Simulation summary

Rb2CoO3 (Cmce), at 300 K / r²SCAN+U / size of cubic forces relative to harmonic forces in per cent for classical thermal motion: 24 / four-phonon scattering as a percentage of all scattering of heat-carrying phonons: 14 / percent of lattice heat conduction due to interband phonon tunneling: 13
Al12CaO27Si4 (P-3), at 600 K / r²SCAN / size of cubic forces relative to harmonic forces in per cent for classical thermal motion: 15 / four-phonon scattering as a percentage of all scattering of heat-carrying phonons: 10 / percent of lattice heat conduction due to interband phonon tunneling: 33
CrCu2S4 (I-42m), at 300 K / r²SCAN+rVV10 / size of cubic forces relative to harmonic forces in per cent for classical thermal motion: 17 / four-phonon scattering as a percentage of all scattering of heat-carrying phonons: 9 / percent of lattice heat conduction due to interband phonon tunneling: 2
BaEr2NiO5 (Immm), at 300 K / r²SCAN+U / size of cubic forces relative to harmonic forces in per cent for classical thermal motion: 14 / four-phonon scattering as a percentage of all scattering of heat-carrying phonons: 10 / percent of lattice heat conduction due to interband phonon tunneling: 13
Cr2GeNiO6 (R3), at 600 K / r²SCAN+U / size of cubic forces relative to harmonic forces in per cent for classical thermal motion: 18 / four-phonon scattering as a percentage of all scattering of heat-carrying phonons: 5 / percent of lattice heat conduction due to interband phonon tunneling: 4
Al3Mn2 (P4132), at 300 K / r²SCAN / size of cubic forces relative to harmonic forces in per cent for classical thermal motion: 15 / four-phonon scattering as a percentage of all scattering of heat-carrying phonons: 3 / percent of lattice heat conduction due to interband phonon tunneling: 8
BaSrMnSe3 (Pnma), at 600 K / r²SCAN+rVV10 / size of cubic forces relative to harmonic forces in per cent for classical thermal motion: 30 / four-phonon scattering as a percentage of all scattering of heat-carrying phonons: 16 / percent of lattice heat conduction due to interband phonon tunneling: 26
LaCrS3 (Pnma), at 600 K / r²SCAN / size of cubic forces relative to harmonic forces in per cent for classical thermal motion: 22 / four-phonon scattering as a percentage of all scattering of heat-carrying phonons: 9 / percent of lattice heat conduction due to interband phonon tunneling: 10
Ruddlesden–Popper Sr3Ti2O7 (I4/mmm), at 300 K / r²SCAN / size of cubic forces relative to harmonic forces in per cent for classical thermal motion: 13 / four-phonon scattering as a percentage of all scattering of heat-carrying phonons: 14 / percent of lattice heat conduction due to interband phonon tunneling: 17
CrGa2NiO6 (C2/c), at 300 K / r²SCAN+U / size of cubic forces relative to harmonic forces in per cent for classical thermal motion: 16 / four-phonon scattering as a percentage of all scattering of heat-carrying phonons: 3 / percent of lattice heat conduction due to interband phonon tunneling: 2
CaO3S (P21/c), at 300 K / r²SCAN / size of cubic forces relative to harmonic forces in per cent for classical thermal motion: 14 / four-phonon scattering as a percentage of all scattering of heat-carrying phonons: 12 / percent of lattice heat conduction due to interband phonon tunneling: 11
kyanite (Al2O5Si) (P-1), at 600 K / r²SCAN / size of cubic forces relative to harmonic forces in per cent for classical thermal motion: 16 / four-phonon scattering as a percentage of all scattering of heat-carrying phonons: 4 / percent of lattice heat conduction due to interband phonon tunneling: 14
Na5OsO6 (C2/m), at 300 K / r²SCAN / size of cubic forces relative to harmonic forces in per cent for classical thermal motion: 20 / four-phonon scattering as a percentage of all scattering of heat-carrying phonons: 19 / percent of lattice heat conduction due to interband phonon tunneling: 11
AgTi2 (I4/mmm), at 300 K / r²SCAN / size of cubic forces relative to harmonic forces in per cent for classical thermal motion: 14 / four-phonon scattering as a percentage of all scattering of heat-carrying phonons: 9 / percent of lattice heat conduction due to interband phonon tunneling: 1
CaGeO3 garnet, at 600 K / r²SCAN / size of cubic forces relative to harmonic forces in per cent for classical thermal motion: 22 / four-phonon scattering as a percentage of all scattering of heat-carrying phonons: 9 / percent of lattice heat conduction due to interband phonon tunneling: 37
NiAs-type MgSe, at 300 K / r²SCAN / size of cubic forces relative to harmonic forces in per cent for classical thermal motion: 18 / four-phonon scattering as a percentage of all scattering of heat-carrying phonons: 9 / percent of lattice heat conduction due to interband phonon tunneling: 3
KO12P3Sn2 (R-3), at 600 K / r²SCAN / size of cubic forces relative to harmonic forces in per cent for classical thermal motion: 18 / four-phonon scattering as a percentage of all scattering of heat-carrying phonons: 43 / percent of lattice heat conduction due to interband phonon tunneling: 61
SmVO4 (I41/amd), at 600 K / r²SCAN / size of cubic forces relative to harmonic forces in per cent for classical thermal motion: 19 / four-phonon scattering as a percentage of all scattering of heat-carrying phonons: 13 / percent of lattice heat conduction due to interband phonon tunneling: 10
K2O2Sn (P212121), at 300 K / r²SCAN / size of cubic forces relative to harmonic forces in per cent for classical thermal motion: 23 / four-phonon scattering as a percentage of all scattering of heat-carrying phonons: 12 / percent of lattice heat conduction due to interband phonon tunneling: 18
GeO4Si (P3121), at 300 K / r²SCAN / size of cubic forces relative to harmonic forces in per cent for classical thermal motion: 14 / four-phonon scattering as a percentage of all scattering of heat-carrying phonons: 25 / percent of lattice heat conduction due to interband phonon tunneling: 6
AlCdSbTe (R3m), at 600 K / r²SCAN+rVV10 / size of cubic forces relative to harmonic forces in per cent for classical thermal motion: 28 / four-phonon scattering as a percentage of all scattering of heat-carrying phonons: 34 / percent of lattice heat conduction due to interband phonon tunneling: 2
F3Ni (R-3), at 600 K / r²SCAN+U / size of cubic forces relative to harmonic forces in per cent for classical thermal motion: 24 / four-phonon scattering as a percentage of all scattering of heat-carrying phonons: 12 / percent of lattice heat conduction due to interband phonon tunneling: 8
ZnP (P-1), at 600 K / r²SCAN / size of cubic forces relative to harmonic forces in per cent for classical thermal motion: 29 / four-phonon scattering as a percentage of all scattering of heat-carrying phonons: 35 / percent of lattice heat conduction due to interband phonon tunneling: 5
Cu4P10Sn (R3m), at 300 K / r²SCAN / size of cubic forces relative to harmonic forces in per cent for classical thermal motion: 17 / four-phonon scattering as a percentage of all scattering of heat-carrying phonons: 15 / percent of lattice heat conduction due to interband phonon tunneling: 6
As3In4Sb (P-43m), at 300 K / r²SCAN+rVV10 / size of cubic forces relative to harmonic forces in per cent for classical thermal motion: 19 / four-phonon scattering as a percentage of all scattering of heat-carrying phonons: 22 / percent of lattice heat conduction due to interband phonon tunneling: 1
As4Ga2Sr3 (C2/c), at 600 K / r²SCAN+rVV10 / size of cubic forces relative to harmonic forces in per cent for classical thermal motion: 27 / four-phonon scattering as a percentage of all scattering of heat-carrying phonons: 14 / percent of lattice heat conduction due to interband phonon tunneling: 25
In2STe3Zn (P1), at 600 K / r²SCAN+rVV10 / size of cubic forces relative to harmonic forces in per cent for classical thermal motion: 29 / four-phonon scattering as a percentage of all scattering of heat-carrying phonons: 20 / percent of lattice heat conduction due to interband phonon tunneling: 4
GeNi8Si7 (P-1), at 300 K / r²SCAN / size of cubic forces relative to harmonic forces in per cent for classical thermal motion: 18 / four-phonon scattering as a percentage of all scattering of heat-carrying phonons: 2
Ca2ZnAs2 (Cmc21), at 600 K / r²SCAN / size of cubic forces relative to harmonic forces in per cent for classical thermal motion: 26 / four-phonon scattering as a percentage of all scattering of heat-carrying phonons: 11 / percent of lattice heat conduction due to interband phonon tunneling: 20
orthorhombic Ga2Se3, at 300 K / r²SCAN+rVV10 / size of cubic forces relative to harmonic forces in per cent for classical thermal motion: 18 / four-phonon scattering as a percentage of all scattering of heat-carrying phonons: 14 / percent of lattice heat conduction due to interband phonon tunneling: 1
KCuO2 (Cmcm), at 600 K / r²SCAN / size of cubic forces relative to harmonic forces in per cent for classical thermal motion: 23 / four-phonon scattering as a percentage of all scattering of heat-carrying phonons: 27 / percent of lattice heat conduction due to interband phonon tunneling: 11
BaIn2P2 (P21/m), at 300 K / r²SCAN+rVV10 / size of cubic forces relative to harmonic forces in per cent for classical thermal motion: 19 / four-phonon scattering as a percentage of all scattering of heat-carrying phonons: 9 / percent of lattice heat conduction due to interband phonon tunneling: 4